Within r2SCAN meta-GGA, the (100) surface of B2 NiSi [Pm-3m] (ending in half a plane of Ni over Si) is found to have an electron work function of 4.98 eV. As measured, NiSi (Pnma) has a work function of 4.82 eV.
Within r2SCAN meta-GGA, MgNi$_{2}$Sn$_{2}$ [Pmmn, orthorhombic] (remark: metallic, and in good metals electrons carry most of the heat) is found to have a B/G ratio of 1.89, a longitudinal acoustic velocity of 4.88 km s⁻¹, a transverse speed of sound of 2.71 km s⁻¹, an average elastic wave velocity v$_{m}$ of 3.02 km s⁻¹, a Debye temperature θ$_{D}$ of 349 K and a glass limit of κ$_{lat}$ of 0.86 W/mK.
Within r2SCAN meta-GGA, SrHf(AsO$_{4}$)$_{2}$ [P$\bar{3}$, trigonal] is found to have a stiffness matrix element C$_{15}$ of -0.1 GPa.
Within r2SCAN+U, Ag₃Br₂Cl₆U [C2/m] is found to have a magnetic moment of 0.08 μB per atom.
Within r2SCAN meta-GGA, Au$_{5}$In$_{2}$Ga [P1, triclinic] is found to have a stiffness matrix element C$_{11}$ of 119 GPa, a stiffness matrix element C$_{12}$ of 62.4 GPa, a stiffness matrix element C$_{13}$ of 87.8 GPa, a stiffness matrix element C$_{22}$ of 96.8 GPa, a stiffness matrix element C$_{23}$ of 76.8 GPa and a stiffness matrix element C$_{33}$ of 154 GPa.
SiO$_{2}$ [P2$_{1}$/c, monoclinic] was studied in r2SCAN meta-GGA, where its hole eff. mass (b direction) equals 3.2 m_0, its m$_{h}$* (2° from a*) equals 3.3 m_0 and its effective mass of holes at 2° to the c-axis equals 5.2 m_0.
H$_{i}$ in BeAl$_{2}$SiN$_{4}$ [I$\bar{4}$2m, tetragonal] was studied in HSE06 hybrid DFT, where its (1+/1-) defect level above the top of the valence band equals 3.67 eV and its (1+/1-) defect level below the bottom of the conduction band equals 1.02 eV.
Within r2SCAN meta-GGA, Mg$_{2}$Zn$_{2}$Sn [Cmmm, orthorhombic] is found to have a ρ × λ (worst axis) of 10.9 ×10⁻¹⁶ Ω m².
Within r2SCAN with HSE06 band edges, Se$_{S}$ in Al$_{4}$C$_{2}$SeS [I$\bar{4}$, tetragonal] (growth conditions giving the lowest defect formation energy) is found to have a formation energy with the Fermi level at midgap of -0.05 eV.
Tb5BiTe5 [C2/m] was studied in r2SCAN meta-GGA, where its ρ$_{ph}$(300 K) along the best-conducting direction (r2SCAN) equals 30.80 uOhm cm.
Within HISS, VSb$_{2}$ [I4/mcm, tetragonal] (-3% equibiaxial strain in (110)) is found to have a lowest zone-center optical phonon frequency (negative if imaginary) of 131.7 cm-1.
Sr6FeN5 [P63/mcm] was studied in r2SCAN meta-GGA, where its rigidity modulus equals 31.3 GPa, its Young's modulus of elasticity equals 81.3 GPa, its Poisson's ratio equals 0.30, its D$_{calc}$ equals 4.38 g/cm3, its B equals 67.8 GPa and its universal anisotropy index (5G_V/G$_{R}$ + K$_{V}$/K$_{R}$ − 6) equals 0.35.
Sc$_{8}$As$_{3}$NS$_{3}$ [R$\bar{3}$m, rhombohedral] was studied in r2SCAN meta-GGA, where its calculated E$_{gap}$ equals 0.00 eV.
CrSbO5 [C2/c] was studied in r2SCAN+U, where its occupation n_3d per Cr atom equals 3.9, its Cr 3d-band center vs. VBM (occupied states) equals -4.58 eV, its occupation n_5s per Sb atom equals 0.7, its Sb 5s-band center vs. VBM (occupied states) equals -9.40 eV, its occupation n_5p per Sb atom equals 1.0 and its Sb 5p-band center vs. VBM (occupied states) equals -6.15 eV.
Within r2SCAN with HSE06 band edges, Hf$_{Y}$ in cubic KY$_{3}$F$_{10}$ (growth conditions giving the lowest defect formation energy) is found to have a defect formation energy at the valence band maximum (q = +1) of -6.79 eV and a defect formation energy at the valence band maximum (q = -1) of 9.02 eV.
Within r2SCAN + SOC, Rb$_{2}$SeBr$_{4}$ [I4/mmm, tetragonal] is found to have an energy separation of the spin-split valence bands of 0.00 meV, a valence-band spin-splitting strength α$_{v}$ of 0.00 eV Å, a SOC-induced conduction-band spin splitting of 0.00 meV and a spin-splitting parameter α of the conduction band of 0.00 eV Å.
Within HSE06 hybrid DFT, Mo$_{2}$C [R$\bar{3}$m, rhombohedral] is found to have a lowest zone-center optical phonon frequency (negative if imaginary) of 164.4 cm-1.
Within HSE06 + SOC, Ba$_{2}$ZrSe$_{2}$S$_{2}$ [I4/mmm, tetragonal] is found to have a conductivity-to-relaxation-time ratio (undoped, a direction, 600 K) of 0.00050 ×10¹⁸ per Ω m s, a conductivity-to-relaxation-time ratio (undoped, a direction, 900 K) of 0.029 ×10¹⁸ per Ω m s, an intrinsic c-axis conductivity normalised by the relaxation time τ at 600 K of 0.00016 ×10¹⁸ per Ω m s and an intrinsic c-axis conductivity normalised by the relaxation time τ at 900 K of 0.0065 ×10¹⁸ per Ω m s.
Within HSE06 + SOC, electrons in Zn(NH$_{3}$)CO$_{3}$ [Pna2$_{1}$, orthorhombic] is found to have a thermoelectric power at 300 K and a carrier density of 1e+18 cm⁻³ of -433 μV K⁻¹, a thermoelectric power at 300 K and a carrier density of 1e+19 cm⁻³ of -240 μV K⁻¹ and a thermoelectric power at 300 K and a carrier density of 1e+20 cm⁻³ of -83 μV K⁻¹.
Bi$_{2}$MnTiO$_{6}$ [R3, rhombohedral] was studied in r2SCAN+U, where its VB1–VB2 splitting in the spin channel of the VBM equals 0.05 eV.
The 121Sb Mössbauer spectrum of K$_{2}$Al$_{2}$Sb$_{3}$ [P2$_{1}$/c, monoclinic] was studied in r2SCAN+rVV10, where its average Mössbauer isomer shift (IS) referenced to InSb equals 0.58 mm/s.
H$_{i}$ in BaSr$_{2}$GaO$_{4}$F [I4/mcm, tetragonal] was studied in r2SCAN with HSE06 band edges, where its (1+/1-) defect level above the top of the valence band equals 4.13 eV and its (1+/1-) defect level below the bottom of the conduction band equals 1.60 eV.
Ca$_{2}$Sn$_{2}$S$_{5}$ [Cmc2$_{1}$, orthorhombic] was studied in r2SCAN+rVV10, where its calculated direct band gap equals 1.45 eV and its calculated E$_{g}$ (with SOC) equals 1.35 eV.
Within r2SCAN meta-GGA, Lu3ZrN4 [Pm-3m] is found to have a calculated E$_{gap}$ of 0.00 eV.